cubic intermetallic HfPdAuAl [#216] by PBEsol -> minimum optical phonon frequency ω_min at the Γ point (imaginary modes negative) 76.36 cm^-1
monoclinic BaMoO3(SeO3) [#14], at a temperature of 300 K by r2SCAN -> lattice component of thermal conductivity (κl) 1.0 W/m-K, isotope-pure lattice thermal conductivity (LTC) 1.0 W/m-K, lattice thermal conductivity at a crystallite size of 100 nm 0.95 W/m-K, lattice component of thermal diffusivity 0.49 mm²/s, ρc_v 2.12 MJ/(m³ K), heat-capacity-weighted mean anharmonic linewidth relative to frequency (%) 3.6
orthorhombic intermetallic YRhZn [#62] by r2SCAN -> volume 18.7 A^3/atom
Sr8Y4CuW3O24 [I4/mmm] by r2SCAN+U+rVV10 -> formation energy per atom -3.04 eV per atom
tetragonal lead praseodymium scandium oxide PbPr2Sc2O7 [#139] by BEEF-vdW -> DOS within ~0.4 eV of EF 0.661 states/eV per atom, spin polarization near the Fermi level 99.88 %, largest local spin magnetic moment μ_spin 1.896 μB
orthorhombic hafnium gold nitride Hf3AuN [#63] by r2SCAN -> average interband ε₂ between 800 and 2500 nm 25
monoclinic C8H7CuF3N4O4S [#9] by r2SCAN+rVV10 -> volume 10.3 A^3/atom
trigonal Bi4GeSe7 [#164] by r2SCAN+rVV10 -> conduction-band density-of-states effective mass 0.23 m_e, Nc at room temperature 2.7e+18 per cm³, energy of the next conduction band above the lowest one 0.04 eV, effective mass (holes) 0.36 m_e, hole DOS effective mass 0.35 m_e, valence-band effective DOS at room temperature 5.2e+18 per cm³
Sr2Pd3Au4 [Fmmm] by r2SCAN -> volume 20.3 A^3/atom
YScSe3 [C2/m], F on Se's site, site 4i at 0.25 0 0.74, in the growth that favours it most by r2SCAN+rVV10 with HSE06 band edges -> formation energy E_f of the defect with charge +1 for a Fermi level at the top of the valence band -0.29 eV, formation energy E_f of the defect with charge 0 for a Fermi level at the top of the valence band 1.14 eV
orthorhombic barium strontium iron oxide BaSrFeO4 [#63] by r2SCAN+U -> bare plasma frequency ωpl 1.95 eV, root-mean-square Fermi velocity 4.94 ×10⁵ m/s, λ × ρ0 69.1 ×10⁻¹⁶ Ω m², lowest Drude plasma frequency 0.56 eV, maximum Drude plasma frequency 2.37 eV, resistivity × MFP along the best axis 47.7 ×10⁻¹⁶ Ω m²
cubic cesium thallium molybdenum chloride Cs2TlMoCl6 [#225] by HSE06 -> computed direct band gap 3.71 eV
monoclinic bismuth ruthenium sulfide BiRuS [#14] by r2SCAN -> mean energy of the longitudinal polar phonons 28 meV
tetragonal PbSi4C5 [#82] by GFN1-xTB (tight binding) -> minimum optical phonon frequency ω_min at the Γ point (imaginary modes negative) 160.2 cm^-1
tetragonal intermetallic Y2Pd4GaSn3 [#115] by r2SCAN -> rigidity modulus 23.0 GPa, elastic modulus (E) 64.6 GPa, lateral contraction ratio ν 0.40, volumetric mass density 8.23 g/cc, modulus of hydrostatic compression 108 GPa, A^U 0.28
cubic lithium tetracyanoborate (LiBC4N4) [#215] by r2SCAN -> mean Bader atomic volume of lithium 3.2 Å3, mean Bader atomic volume of boron 2.0 Å3, mean Bader atomic volume of carbon 13.0 Å3, mean Bader atomic volume of nitrogen 25.5 Å3
4H-silicon carbide by r2SCAN -> explicit (electron-phonon) part of the temperature derivative of the energy gap at room temperature -0.22 meV/K, band gap ZPR at fixed lattice parameters -203 meV, constant-volume vibrational band-gap renormalisation at room temperature -234 meV
MgPt6In [P4/mmm] by r2SCAN -> stiffness coefficient c11 287 GPa, stiffness coefficient c12 178 GPa, stiffness coefficient c13 177 GPa, stiffness coefficient c33 283 GPa, stiffness coefficient c44 96.6 GPa, stiffness coefficient c66 103 GPa
GeH4 [P212121] by r2SCAN+rVV10 -> conduction-band density-of-states effective mass 0.51 m_e, Nc at room temperature 9.2e+18 per cm³, energy of the next conduction band above the lowest one 0.69 eV, effective mass (holes) 3.6 m_e, hole DOS effective mass 8.6 m_e, valence-band effective DOS at room temperature 6.3e+20 per cm³
orthorhombic potassium copper telluride K2Cu5Te5 [#63] by r2SCAN+rVV10 -> density of states at the Fermi energy 0.19 per eV per atom
hexagonal BaGeSb [#187], lattice fixed to that of BaGeAs by WC (remark: doubtful) -> average electron speed at the Fermi level 6.716 10⁵ m/s
monoclinic intermetallic ScAgGa [#12] by r2SCAN -> electric field gradient Vzz at Sc -1.16 ×10²¹ V/m², asymmetry parameter of the electric field gradient at Sc 0.53, Sc quadrupolar coupling constant CQ (absolute value) 6.18 MHz, highest-frequency Sc NQR line 1.29 MHz, electric field gradient Vzz at Ag 6.94 ×10²¹ V/m², asymmetry parameter of the electric field gradient at Ag 0.34
tetragonal intermetallic Pt9ZnAl2 [#123] by r2SCAN -> K0 243 GPa
TaN (10-10) [P-6m2]/YF3 (010) [Pnma] by r2SCAN+rVV10 (remark: this method failed a lab check: work of separation) -> ideal work of separation (W_sep) 0.32 J/m²